r2SCAN's bands fitted to HSE06's (with spin-orbit coupling) gives Sn5TeS4 (Cmc2_1) (temperature: 600, bands: hse06, carriers: holes, doping: 19) an E_CBM − E_VBM of the bands used (HSE06+SOC) of 1.07 eV.
r2SCAN's bands fitted to HSE06's (with spin-orbit coupling) predicts that MgHgSe2 (Pmn21) has an E_CBM − E_VBM of the bands used (HSE06+SOC) of 1.31 eV.